Eu2AmMoO6 (space group P-1) by r2SCAN+U -> states at the Fermi level per eV per atom of its element (Eu 5d) 0.051, states at the Fermi level per eV per atom of its element (Eu 4f) 2.77, states at the Fermi level per eV per atom of its element (Am 6d) 0.024, states at the Fermi level per eV per atom of its element (Am 5f) 0.97, states at the Fermi level per eV per atom of its element (Mo 4d) 0.25, states at the Fermi level per eV per atom of its element (O 2p) 0.088
Zr2MnSi2 (space group C2/m) by r²SCAN -> states at the Fermi level per eV per atom of its element (Zr 4d) 0.52, states at the Fermi level per eV per atom of its element (Mn 3d) 0.60, states at the Fermi level per eV per atom of its element (Si 3p) 0.086
TiNbP (space group Pnma) by r²SCAN -> states at the Fermi level per eV per atom of its element (Ti 3d) 0.44, states at the Fermi level per eV per atom of its element (Nb 4d) 0.47, states at the Fermi level per eV per atom of its element (P 3p) 0.063
Hf2Al6Si (space group C2/m) by r²SCAN -> states at the Fermi level per eV per atom of its element (Hf 5d) 0.69, states at the Fermi level per eV per atom of its element (Al 3p) 0.23, states at the Fermi level per eV per atom of its element (Si 3p) 0.14
Co3Sn4 (space group C2/m) by r²SCAN -> states at the Fermi level per eV per atom of its element (Co 3d) 0.77, states at the Fermi level per eV per atom of its element (Sn 5s) 0.038, states at the Fermi level per eV per atom of its element (Sn 5p) 0.21
La4ScZn5 (space group P4/mmm) by r²SCAN -> states at the Fermi level per eV per atom of its element (La 5d) 1.47, states at the Fermi level per eV per atom of its element (La 4f) 0.15, states at the Fermi level per eV per atom of its element (Sc 3d) 1.30, states at the Fermi level per eV per atom of its element (Zn 3d) 0.017
La2FeC2 (space group C2/m) by r²SCAN -> states at the Fermi level per eV per atom of its element (La 5d) 0.38, states at the Fermi level per eV per atom of its element (La 4f) 0.055, states at the Fermi level per eV per atom of its element (Fe 3d) 0.43, states at the Fermi level per eV per atom of its element (C 2p) 0.17
CaAg4ZnGa2 (space group R-3m) by r²SCAN -> states at the Fermi level per eV per atom of its element (Ca 3d) 0.44, states at the Fermi level per eV per atom of its element (Ag 4d) 0.054, states at the Fermi level per eV per atom of its element (Zn 3d) 0.005, states at the Fermi level per eV per atom of its element (Ga 4s) 0.061, states at the Fermi level per eV per atom of its element (Ga 4p) 0.58
V5WMn4 (space group P4/mmm) by r²SCAN -> states at the Fermi level per eV per atom of its element (V 3d) 0.45, states at the Fermi level per eV per atom of its element (W 5d) 0.25, states at the Fermi level per eV per atom of its element (Mn 3d) 0.28
MgHfPt2 (space group P4/mmm) by r²SCAN -> states at the Fermi level per eV per atom of its element (Hf 5d) 0.62, states at the Fermi level per eV per atom of its element (Pt 5d) 0.26
ZrNb2Te6 (space group C2/m) by r2SCAN+rVV10 -> states at the Fermi level per eV per atom of its element (Zr 4d) 0.33, states at the Fermi level per eV per atom of its element (Nb 4d) 0.47, states at the Fermi level per eV per atom of its element (Te 5s) 0.006, states at the Fermi level per eV per atom of its element (Te 5p) 0.17
Sr2Pt5Ge3 (space group Ibam) by r²SCAN -> states at the Fermi level per eV per atom of its element (Sr 4d) 0.30, states at the Fermi level per eV per atom of its element (Pt 5d) 0.28, states at the Fermi level per eV per atom of its element (Ge 4s) 0.071, states at the Fermi level per eV per atom of its element (Ge 4p) 0.40
Cu5Zn3 (space group Cmmm) by r²SCAN -> states at the Fermi level per eV per atom of its element (Cu 3d) 0.083, states at the Fermi level per eV per atom of its element (Zn 3d) 0.007
Ti5Co6Al (space group Immm) by r²SCAN -> states at the Fermi level per eV per atom of its element (Ti 3d) 0.61, states at the Fermi level per eV per atom of its element (Co 3d) 0.17, states at the Fermi level per eV per atom of its element (Al 3p) 0.22
Y3Cu2Al (space group P4/mmm) by r²SCAN -> states at the Fermi level per eV per atom of its element (Y 4d) 0.83, states at the Fermi level per eV per atom of its element (Cu 3d) 0.098, states at the Fermi level per eV per atom of its element (Al 3p) 0.31
CrMn2As4 (space group C2/m) by r²SCAN -> states at the Fermi level per eV per atom of its element (Cr 3d) 0.46, states at the Fermi level per eV per atom of its element (Mn 3d) 0.19, states at the Fermi level per eV per atom of its element (As 4s) 0.024, states at the Fermi level per eV per atom of its element (As 4p) 0.29
RbPtNp2S4 (space group Cmcm) by r²SCAN -> states at the Fermi level per eV per atom of its element (Pt 5d) 0.65, states at the Fermi level per eV per atom of its element (Np 6d) 0.091, states at the Fermi level per eV per atom of its element (Np 5f) 0.54, states at the Fermi level per eV per atom of its element (S 3p) 0.15
Ta3Te4Se2 (space group P3m1) by r2SCAN+rVV10 -> states at the Fermi level per eV per atom of its element (Ta 5d) 0.88, states at the Fermi level per eV per atom of its element (Te 5s) 0.006, states at the Fermi level per eV per atom of its element (Te 5p) 0.14, states at the Fermi level per eV per atom of its element (Se 4p) 0.11
ScZrZn2 (space group P4/mmm) by r²SCAN -> states at the Fermi level per eV per atom of its element (Sc 3d) 0.90, states at the Fermi level per eV per atom of its element (Zr 4d) 1.12, states at the Fermi level per eV per atom of its element (Zn 3d) 0.018
Zr4Co3In16 (space group P4/mmm) by r²SCAN -> states at the Fermi level per eV per atom of its element (Zr 4d) 1.03, states at the Fermi level per eV per atom of its element (Co 3d) 0.84, states at the Fermi level per eV per atom of its element (In 5s) 0.040, states at the Fermi level per eV per atom of its element (In 5p) 0.15
Cu6GaAl3 (space group P21/m) by r²SCAN -> states at the Fermi level per eV per atom of its element (Cu 3d) 0.076, states at the Fermi level per eV per atom of its element (Ga 4s) 0.066, states at the Fermi level per eV per atom of its element (Ga 4p) 0.31, states at the Fermi level per eV per atom of its element (Al 3p) 0.26
MgIn8Ga2 (space group Cmmm) by r²SCAN -> states at the Fermi level per eV per atom of its element (In 5s) 0.12, states at the Fermi level per eV per atom of its element (In 5p) 0.38, states at the Fermi level per eV per atom of its element (Ga 4s) 0.12, states at the Fermi level per eV per atom of its element (Ga 4p) 0.33
Ti3Co2 (space group P4/mmm) by r²SCAN -> states at the Fermi level per eV per atom of its element (Ti 3d) 0.83, states at the Fermi level per eV per atom of its element (Co 3d) 0.23
LaYRu2Ga2 (space group P-3m1) by r²SCAN -> states at the Fermi level per eV per atom of its element (La 5d) 0.54, states at the Fermi level per eV per atom of its element (La 4f) 0.072, states at the Fermi level per eV per atom of its element (Y 4d) 0.47, states at the Fermi level per eV per atom of its element (Ru 4d) 0.62, states at the Fermi level per eV per atom of its element (Ga 4s) 0.040, states at the Fermi level per eV per atom of its element (Ga 4p) 0.49